Simulation summary

Task: estimate the PET-OMat-S (machine-learned potential) result for HfNb5Mn4Ru2 (I4mm) (far pair).
Answer: defect–defect interaction energy (negative if attractive) -0.236 eV

Q: What does HSE give for Zr$_3$Ti$_5$PN$_7$ (P1) (dopants close together) (remark: doubtful: it includes the strain energy of another functional's geometry)?
A: The defect–defect interaction energy (negative if attractive) is -0.605 eV.

Task: estimate the HSE result for Sc$_{25}$Cd$_2$N$_{27}$ (R$\bar{3}$m) (pair in the far arrangement) (remark: doubtful: it includes the strain energy of another functional's geometry).
Answer: defect–defect interaction energy (negative if attractive) -0.002 eV

Q: What does GGA-PBEsol give for HfMo$_{11}$Ge$_4$ (C2) (pair in the middle configuration) (remark: doubtful)?
A: The defect–defect interaction energy (negative if attractive) is 0.206 eV.

Task: estimate the r²SCAN result for Hf$_4$Zn$_5$GaAl$_6$ (Cm) (dopants close together) (remark: doubtful).
Answer: defect–defect interaction energy (negative if attractive) 0.048 eV